LuSeCl (space group Pmmn) by r²SCAN+rVV10 → distance to the convex hull 7 meV/atom, atomization energy per atom 5.19 eV per atom, mass per unit volume 5.94 g cm⁻³
monoclinic Cs2ZrMo3O12 (space group C2/c) by DFT-r2SCAN → distance to the convex hull 0.0 meV/atom, atomization energy per atom 5.70 eV per atom, mass per unit volume 3.92 g cm⁻³
rhombohedral KAtO3 (space group R3m) by DFT-r2SCAN → distance to the convex hull 0.0 meV/atom, mass per unit volume 5.87 g cm⁻³, SOC-corrected formation energy -0.870 eV per atom
tetragonal KTlMg2F6 (space group P4/mmm) by DFT-r2SCAN → distance to the convex hull 0.0 meV/atom, atomization energy per atom 4.49 eV per atom, mass per unit volume 5.15 g cm⁻³, SOC-corrected formation energy -3.303 eV per atom
orthorhombic NaCa4(BO3)3 (space group Ama2) by DFT-r2SCAN → distance to the convex hull 3 meV/atom, atomization energy per atom 6.16 eV per atom, mass per unit volume 3.09 g cm⁻³; vs measured: density 3.056 g/cm³ (polycrystal, X-ray density, powder X-ray diffraction)
monoclinic RbLiZnBr4 (space group P21/m) by r²SCAN+rVV10 → distance to the convex hull 29 meV/atom, atomization energy per atom 2.94 eV per atom, mass per unit volume 3.81 g cm⁻³
rhombohedral CaBi2O3(TeO3) (space group R3) by DFT-r2SCAN → distance to the convex hull 110 meV/atom, atomization energy per atom 4.20 eV per atom, mass per unit volume 7.15 g cm⁻³, SOC-corrected formation energy -1.503 eV per atom
FrRuF6 (space group R-3m) by DFT-r2SCAN → distance to the convex hull 0.0 meV/atom, mass per unit volume 4.69 g cm⁻³, SOC-corrected formation energy -2.383 eV per atom
LiLa2SbO6 (space group P21/c) by DFT-r2SCAN → distance to the convex hull 0.0 meV/atom, atomization energy per atom 5.77 eV per atom, mass per unit volume 6.48 g cm⁻³, SOC-corrected formation energy -2.862 eV per atom
Cs3RhI6 (space group C2/m) by r²SCAN+rVV10 → distance to the convex hull 79 meV/atom, atomization energy per atom 2.83 eV per atom, mass per unit volume 4.60 g cm⁻³, SOC-corrected formation energy -1.135 eV per atom
K2Si2O5 (space group Cc) by DFT-r2SCAN → distance to the convex hull 0.0 meV/atom, atomization energy per atom 5.54 eV per atom, mass per unit volume 2.58 g cm⁻³; vs measured: K2Si2O5 (amorphous): density 2.468 g/cm³
K3PrDy2Te6 (space group C2/m) by r²SCAN+rVV10 (remark: 4f levels left out) → distance to the convex hull 3 meV/atom, mass per unit volume 5.24 g cm⁻³, SOC-corrected formation energy -1.645 eV per atom
monoclinic K2SnI2Cl2 (space group C2/m) by r²SCAN+rVV10 → distance to the convex hull 45 meV/atom, atomization energy per atom 3.04 eV per atom, mass per unit volume 3.34 g cm⁻³, SOC-corrected formation energy -1.476 eV per atom
cubic BaCa2F (space group Fd-3m) by r²SCAN+rVV10 → distance to the convex hull 80 meV/atom, atomization energy per atom 3.41 eV per atom, mass per unit volume 2.57 g cm⁻³
monoclinic TlGeBr2Cl (space group Cm) by r²SCAN+rVV10 → distance to the convex hull 46 meV/atom, atomization energy per atom 2.96 eV per atom, mass per unit volume 4.86 g cm⁻³, SOC-corrected formation energy -0.781 eV per atom
monoclinic Cs4Bi2CuCl12 (space group C2/m) by r²SCAN+rVV10 → distance to the convex hull 1 meV/atom, atomization energy per atom 3.19 eV per atom, mass per unit volume 4.14 g cm⁻³, SOC-corrected formation energy -1.670 eV per atom
Na2CaNpTe4 (space group P2/m) by r²SCAN+rVV10 → distance to the convex hull 17 meV/atom, atomization energy per atom 3.77 eV per atom, mass per unit volume 5.43 g cm⁻³, SOC-corrected formation energy -1.340 eV per atom
Na2Li2TcO4 (space group C2/m) by DFT-r2SCAN → distance to the convex hull 21 meV/atom, atomization energy per atom 4.40 eV per atom, mass per unit volume 3.65 g cm⁻³
monoclinic PuSbO5 (space group C2/c) by r²SCAN+U → distance to the convex hull 10 meV/atom, mass per unit volume 7.64 g cm⁻³
CaTeF6 (space group C2/m) by DFT-r2SCAN → distance to the convex hull 104 meV/atom, atomization energy per atom 4.09 eV per atom, mass per unit volume 3.00 g cm⁻³, SOC-corrected formation energy -2.871 eV per atom
Sr3GeO (space group Imma) by r²SCAN+rVV10 → distance to the convex hull 0.0 meV/atom, atomization energy per atom 4.18 eV per atom, mass per unit volume 4.60 g cm⁻³
P3TeO9 (space group Cc) by DFT-r2SCAN → distance to the convex hull 69 meV/atom, atomization energy per atom 4.81 eV per atom, mass per unit volume 3.35 g cm⁻³, SOC-corrected formation energy -1.883 eV per atom
tetragonal Cs4InSbCl12 (space group P4/mmm) by r²SCAN+rVV10 → distance to the convex hull 0.0 meV/atom, atomization energy per atom 3.14 eV per atom, mass per unit volume 3.65 g cm⁻³, SOC-corrected formation energy -1.793 eV per atom
trigonal CsSrPuCl6 (space group P-31c) by r²SCAN+rVV10 → distance to the convex hull 67 meV/atom, atomization energy per atom 4.15 eV per atom, mass per unit volume 3.36 g cm⁻³, SOC-corrected formation energy -2.554 eV per atom
tetragonal Li2BaTiS4 (space group I-42m) by DFT-r2SCAN → distance to the convex hull 19 meV/atom, atomization energy per atom 4.49 eV per atom, mass per unit volume 2.94 g cm⁻³
tetragonal CeAgNSe (space group P4/nmm) by DFT-r2SCAN → distance to the convex hull 36 meV/atom, atomization energy per atom 4.79 eV per atom, mass per unit volume 7.47 g cm⁻³
trigonal Sc2CHF (space group P3m1) by DFT-r2SCAN → distance to the convex hull 25 meV/atom, atomization energy per atom 5.47 eV per atom, mass per unit volume 3.52 g cm⁻³
monoclinic Sc2Zr2O7 (space group C2/m) by DFT-r2SCAN → distance to the convex hull 178 meV/atom, atomization energy per atom 7.19 eV per atom, mass per unit volume 3.96 g cm⁻³
orthorhombic Na2TiGeS5 (space group Cmc21) by DFT-r2SCAN → distance to the convex hull 32 meV/atom, atomization energy per atom 3.97 eV per atom, mass per unit volume 2.82 g cm⁻³
LaUMoO6 (space group P-31c) by r²SCAN+U → distance to the convex hull 116 meV/atom, mass per unit volume 6.89 g cm⁻³
monoclinic K2Bi8S13 (space group C2/m) by r²SCAN+rVV10 → distance to the convex hull 0.0 meV/atom, atomization energy per atom 3.33 eV per atom, mass per unit volume 5.85 g cm⁻³, SOC-corrected formation energy -0.517 eV per atom
triclinic C16H14F6N4O6S2Te2 (space group P-1) by r²SCAN+rVV10 → distance to the convex hull 320 meV/atom, atomization energy per atom 4.66 eV per atom, mass per unit volume 2.43 g cm⁻³, SOC-corrected formation energy -0.482 eV per atom